TmPdGe (space group Imm2) by r2SCAN (remark: metallic, and in good metals electrons carry most of the heat) → K/G 2.27, longitudinal sound velocity 4.22 km/s, transverse sound velocity 2.22 km/s, Debye sound velocity vD 2.48 km/s, Debye temperature TD 279 K, κ_min 0.68 W/(m·K)
cubic hafnium diphosphate (space group Pa-3), (100) surface plane, top layer O, then P, from the bulk band edges by r2SCAN → surface electron affinity χ 4.0 eV
LuPtAl (space group Pnma) by r2SCAN → number of electrons in occupied 5d states per Lu atom 2.1, DOS-weighted average of E − EF over occupied Lu 5d states -3.13 eV, number of electrons in occupied 4f states per Lu atom 14, DOS-weighted average of E − EF over occupied Lu 4f states -5.06 eV, number of electrons in occupied 5d states per Pt atom 9.0, DOS-weighted average of E − EF over occupied Pt 5d states -4.16 eV
Fe10Al6B (space group P-31m) by r2SCAN → net magnetization 1.4 μB per atom
Ta2MoIr (space group Fm-3m) by r2SCAN → shear modulus G 122 GPa, elastic modulus (E) 318 GPa, Poisson's ratio 0.30, volumetric mass density 16.6 g cm⁻³, hydrostatic bulk modulus 271 GPa, universal anisotropy index A^U 0.00
Ba3Cu4Ga2 (space group C2/m) by r2SCAN → real part of the dielectric function at 633 nm -4.8, imaginary dielectric function ε2(633 nm) 13
CeGd3S6 (space group P2_1/m) by r2SCAN → convex hull distance ΔE_hull 0.0 meV/atom, cohesive energy (E_coh) 5.76 eV per atom, volumetric mass density 5.45 g cm⁻³
CsTl2IrBr8 (space group P2/m) by r²SCAN+rVV10 → iridium site moment 0.40 Bohr magnetons
CuMg14AlO16 (space group P4/mmm) by r2SCAN → closest Al–O contact distance 1.93 Å, closest Mg–O contact distance 1.95 Å, closest Cu–O contact distance 2.09 Å
GdNi7O12 (space group Im-3) by r²SCAN+U → interband imaginary permittivity ε″ at 3 eV 5.2, interband imaginary permittivity ε″ at 5 eV 5.9
CrPd6Zn5 (space group Cmmm) by r2SCAN → plasma frequency 3.65 eV, vF,rms 5.28 ×10⁵ m/s, ρλ 21.6 ×10⁻¹⁶ Ω m², smallest principal plasma frequency 2.71 eV, maximum plasma frequency 4.84 eV, product of resistivity and electron mean free path along the most favourable axis 13.4 ×10⁻¹⁶ Ω m²
Ti4Mn3Co (space group Pmmm) by r2SCAN → Vzz at the Co nucleus 2.06 ×10²¹ V/m², asymmetry parameter η of the Co EFG tensor 0.10, absolute value of the nuclear quadrupole coupling constant of cobalt 20.9 MHz, highest zero-field quadrupole resonance frequency of the Co nuclei 4.47 MHz